Calculated properties

Task: estimate the r2SCAN+rVV10 result for In₂(N₂H₆)F₈·2H₂O (P1̄).
Answer: bulk modulus K 54 GPa

Task: estimate the r2SCAN result for the N–Zr complex (N_O–Zr_Sc) in cubic scandium oxide.
Answer: minimum computed energy of the pair at 4.65 Å relative to the pair at its shortest separation (total charge 0) 0.40 eV and minimum computed energy of the pair at 4.8 Å relative to the pair at its shortest separation (total charge 0) 0.38 eV

Q: What does r2SCAN+rVV10 shifted to the HSE06 gap give for CsAgHfCl₆ (P3̄1c)?
A: The RI at 589 nm (polarization ⊥ c) is 1.73 and the index of refraction along c at a wavelength of 589 nm is 1.71.

Q: What does r2SCAN give for Ce₃CuSiS₇ (P6₃) (T/K = 300)?
A: The phonon frequency below which 50% of the heat is carried for a grain size of 100 nm is 44 cm^-1 and the phonon frequency below which 90% of the heat is carried for a grain size of 100 nm is 117 cm^-1.

Task: estimate the r2SCAN result for Cu2HgSnSe3S (Cm) (at 300 K).
Answer: lattice thermal conductivity 1.6 W/m-K, lattice thermal conductivity without isotope scattering 1.6 W/m-K, lattice thermal conductivity at a crystallite size of 100 nm 0.93 W/m-K, phonon thermal diffusivity Dph 0.95 mm²/s, isochoric volumetric heat capacity 1.66 MJ/(m³ K) and anharmonic phonon line width in % of frequency (heat-capacity-weighted average) 4.8

Q: What does LDA give for BaCaF₂ (R3̄m)?
A: The bulk modulus K is 58 GPa.

Q: What does HSE06 give for K₂NpSbSe₄ (P2/m)?
A: The computed Eg is 1.55 eV.

Task: estimate the r2SCAN result for ScTi2PtN (I4/mcm).
Answer: absorptive part of the interband relative permittivity at 0.5 eV 31, absorptive part of the interband relative permittivity at 0.75 eV 35, absorptive part of the interband relative permittivity at 1 eV 30, absorptive part of the interband relative permittivity at 1.25 eV 27, absorptive part of the interband relative permittivity at 1.5 eV 23 and absorptive part of the interband relative permittivity at 2 eV 24

Q: What does r2SCAN + SOC give for electron transport in Ga₂AlTe₃ (C2/m)?
A: The Seebeck coefficient at 600 K and a carrier concentration of 1e+18 cm⁻³ is -636 uV/K, the Seebeck coefficient at 600 K and a carrier concentration of 1e+19 cm⁻³ is -438 uV/K, the Seebeck coefficient at 600 K and a carrier concentration of 1e+20 cm⁻³ is -247 uV/K and the Seebeck coefficient at 600 K and a carrier concentration of 1e+21 cm⁻³ is -100 uV/K.

Task: estimate the rev-vdW-DF2 result for LaGeBi (Cmcm).
Answer: mass per unit volume 8.23 g/cc, decomposition energy ΔEd (compound minus competing phases) -5 meV per atom and total DOS at the Fermi energy 0.33 per eV per atom

Task: estimate the r2SCAN+U result for CsMnCl₃·2H₂O (Pcca).
Answer: formation energy relative to the convex hull 0.0 meV per atom and mass per unit volume 2.89 g/cc
In the lab, it shows a density of 2.89 g/cm³ (X-ray density).

Q: What does r2SCAN give for SrRh₆Si₃As (P6̄m2)?
A: The principal EFG component Vzz at the Sr site is -3.93 ×10²¹ V/m², the EFG asymmetry parameter η at the Sr site is 0.00, the unsigned quadrupole coupling constant (QCC) of Sr is 29.0 MHz, the Sr NQR frequency ν_NQR (highest line) is 4.84 MHz, the principal EFG component Vzz at the Si site is 3.02 ×10²¹ V/m² and the EFG asymmetry parameter η at the Si site is 0.39.

Q: What does r2SCAN+rVV10 give for titanium ditelluride (R3̄m)?
A: The avg. Im ε_inter for λ from 800 to 2500 nm is 20.

Q: What does HSE06 give for C₁₆H₁₉BrN₂O (P1̄)?
A: The computed Eg is 4.22 eV.

Q: What does PBEsol give for Au₂InGaTe₄ (I4̄2m)?
A: The lowest ω_opt(Γ) (< 0 if imaginary) is 19.10 cm^-1.

Task: estimate the r2SCAN result for Co5Al (P-62m) (remark: metallic, and in good metals electrons carry most of the heat).
Answer: B/G 2.56, longitudinal sound velocity vL 6.19 km s⁻¹, sound velocity vT (shear mode) 3.14 km s⁻¹, Debye velocity 3.52 km s⁻¹, θD 470 K and minimum lattice thermal conductivity 1.4 W/m-K